| Compound | Space group | Theory | Result |
|---|---|---|---|
| Ir1 O9 P3 | Cc | r²SCAN | average Bader charge of Ir 1.69 e; average Bader charge of P 3.90 e; average Bader charge of O -1.49 e |
| As1 Si1 Zr4 | P4/mcc | r²SCAN | average Bader charge of Zr 0.80 e; average Bader charge of Si -1.71 e; average Bader charge of As -1.49 e |
| Be1 H3 Li1 | P1̄ | r²SCAN | average Bader charge of Li 0.89 e; average Bader charge of Be 1.64 e; average Bader charge of H -0.85 e |
| Cl2 O5 Sc2 Sr3 | I4/mmm | r²SCAN | average Bader charge of Sr 1.61 e; average Bader charge of Sc 2.03 e; average Bader charge of O -1.45 e; average Bader charge of Cl -0.83 e |
| Y4RhSeS2 | P2/m | r²SCAN | average Bader charge of Y 1.75 e; average Bader charge of Rh -2.22 e; average Bader charge of Se -1.55 e; average Bader charge of S -1.61 e |
| YbMn2As2 | P-3m1 | r²SCAN | average Bader charge of Yb 1.47 e; average Bader charge of Mn 0.81 e; average Bader charge of As -1.55 e |
| Al1 Fe4 Zn1 | Cmcm | r²SCAN | average Bader charge of Fe -0.26 e; average Bader charge of Zn -0.31 e; average Bader charge of Al 1.33 e |
| Mn2Pu3N6 | I4/mmm | r²SCAN | average Bader charge of Mn 1.48 e; average Bader charge of Pu 1.98 e; average Bader charge of N -1.48 e |
| Ba3 Bi1 Hf2 O9 | P3̄m1 | r²SCAN | average Bader charge of Ba 1.59 e; average Bader charge of Bi 2.21 e; average Bader charge of Hf 2.68 e; average Bader charge of O -1.37 e |
| Al8 Sc1 V4 | I4/mmm | r²SCAN | average Bader charge of Sc 1.51 e; average Bader charge of V 0.06 e; average Bader charge of Al -0.22 e |
| I6 Mg1 Rb2 Sr1 | R3̄ | r2SCAN+rVV10 | average Bader charge of Rb 0.85 e; average Bader charge of Sr 1.54 e; average Bader charge of Mg 1.69 e; average Bader charge of I -0.82 e |
| Cu2 Zr3 | P4/mmm | r²SCAN | average Bader charge of Zr 0.84 e; average Bader charge of Cu -1.27 e |